Computed values

Task: estimate the r²SCAN, of the electrons alone, at long wavelengths result for trirutile O<sub>6</sub>Ta<sub>2</sub>Zn.
Answer: RI 2.258 and birefringence magnitude 0.079

Q: What does r²SCAN, of the electrons alone, at long wavelengths give for AgAlGeSe4 in I-4?
A: The RI is 2.540 and the birefringence magnitude is 0.034.

Q: What does r²SCAN, of the electrons alone, at long wavelengths give for monoclinic F<sub>6</sub>Rb<sub>3</sub>Tl in P2<sub>1</sub>/c, #14?
A: The RI is 1.458 and the birefringence magnitude is 0.007.

Q: What does r²SCAN, of the electrons alone give for PbMgSe2 in Pmn21?
A: The RI is 3.134 and the birefringence magnitude is 0.494.

Q: What does r²SCAN, of the electrons alone, at long wavelengths give for trigonal AcLaO<sub>3</sub> in P3m1, #156?
A: The RI is 2.077 and the birefringence magnitude is 0.009.

Task: estimate the r²SCAN, of the electrons alone, at long wavelengths result for monoclinic C<sub>2</sub>CaN<sub>2</sub>S<sub>2</sub> in P2<sub>1</sub>/c, #14.
Answer: RI 1.770 and birefringence magnitude 0.486

In experiments on Be2F5Rb (phase not stated), the refractive index is 1.332 (mean index).
Task: estimate the r²SCAN, of the electrons alone, at long wavelengths result for monoclinic Be<sub>2</sub>F<sub>5</sub>Rb in C2, #5.
Answer: RI 1.357 and birefringence magnitude 0.007

Q: What does r²SCAN, of the electrons alone, at long wavelengths give for orthorhombic F<sub>5</sub>RbTi in Pmmn, #59?
A: The RI is 1.527 and the birefringence magnitude is 0.037.

Task: estimate the r²SCAN, of the electrons alone result for cubic PtTaTl in F-43m, #216.
Answer: RI 4.560 and birefringence magnitude 0.000

Q: What does r²SCAN, of the electrons alone give for monoclinic ordered Rb<sub>0.5</sub>Na<sub>0.5</sub>ScO<sub>2</sub> in P2/m, #10?
A: The RI is 1.913 and the birefringence magnitude is 0.162.

Q: What does PBEsol, of the electrons alone, at long wavelengths give for cubic CaF<sub>3</sub>Li in Pm-3m, #221?
A: The RI is 1.578 and the birefringence magnitude is 0.000.

Q: What does r²SCAN, of the electrons alone, at long wavelengths give for tetragonal CaF<sub>8</sub>Pb<sub>2</sub>Ra in I-4m2, #119?
A: The RI is 1.653 and the birefringence magnitude is 0.013.

Q: What does r²SCAN, of the electrons alone, at long wavelengths give for tetragonal ClLuO in P4/nmm, #129?
A: The RI is 1.946 and the birefringence magnitude is 0.132.

Q: What does r²SCAN, of the electrons alone, at long wavelengths give for cubic K<sub>2</sub>NbO<sub>6</sub>Sb in Fm-3m, #225?
A: The RI is 2.115 and the birefringence magnitude is 0.000.

Task: estimate the r²SCAN, of the electrons alone, at long wavelengths result for orthorhombic ordered Sr<sub>0.5</sub>Ca<sub>0.5</sub>ZrO<sub>3</sub> in Pmc2<sub>1</sub>, #26.
Answer: RI 2.064 and birefringence magnitude 0.012

Task: estimate the r²SCAN, of the electrons alone, at long wavelengths result for monoclinic BiLaNb<sub>2</sub>O<sub>8</sub> in C2, #5.
Answer: RI 2.297 and birefringence magnitude 0.153

Q: What does r²SCAN, of the electrons alone give for cubic F<sub>2</sub>Li<sub>6</sub>MgMoO<sub>6</sub> in Fm-3m, #225?
A: The RI is 1.891 and the birefringence magnitude is 0.000.

Q: What does r²SCAN, of the electrons alone, at long wavelengths give for cubic AsNbRu in F-43m, #216?
A: The RI is 4.464 and the birefringence magnitude is 0.000.

Task: estimate the r²SCAN, of the electrons alone, at long wavelengths result for rhombohedral O<sub>6</sub>PdSr<sub>2</sub>Ti in R-3, #148.
Answer: RI 2.431 and birefringence magnitude 0.248

Q: What does r²SCAN, of the electrons alone give for monoclinic HfLiLuTe<sub>4</sub> in P2/m, #10?
A: The RI is 3.258 and the birefringence magnitude is 0.952.

Q: What does r²SCAN, of the electrons alone, at long wavelengths give for rhombohedral F<sub>6</sub>TaTl in R-3, #148?
A: The RI is 1.589 and the birefringence magnitude is 0.029.

Q: What does r²SCAN, of the electrons alone, at long wavelengths give for Ba5Zr5Ge2S19 in C2/m?
A: The RI is 2.802 and the birefringence magnitude is 0.073.

Task: estimate the r²SCAN, of the electrons alone, at long wavelengths result for Na3ScAl2F12 in C2.
Answer: RI 1.342 and birefringence magnitude 0.014

Task: estimate the r²SCAN, of the electrons alone, at long wavelengths result for tetragonal BN<sub>2</sub>Na<sub>3</sub> in P4<sub>2</sub>/mnm, #136.
Answer: RI 1.774 and birefringence magnitude 0.064